Computed values

Calculations on rhombohedral FeBiO3 with PBEsol+SOC yield a total magnetic moment per formula unit of 0.00 μB.

Calculations on CoAs3O9 (space group Cc) with r²SCAN yield a magnetic moment of 0.00 μB/formula unit.

With r2SCAN+rVV10, we obtain for HfGe2F8 (space group C2/m) a total spin moment per formula unit of 0.00 μB.

Calculations on Pd4S (space group P-42_1c) with r²SCAN yield a total spin moment of 0.00 μB/formula unit.

With HSE06+D3, we obtain for Cd3MgBa2As4 (space group P-4m2) a magnetic moment per formula unit of 0.00 μB.

Calculations on Sn4CaCs2 (space group Cmcm) with GGA-PBE yield a total spin moment per formula unit of 0.00 μB.

Calculations on V2ErK3O8 (space group P-3m1) with r2SCAN+rVV10 (remark: 4f moments left out) yield a net magnetic moment of 0.00 μB/formula unit.

With GGA-PBEsol, we obtain for MnCr2V (space group F-43m) a total magnetic moment per formula unit of 0.00 μB.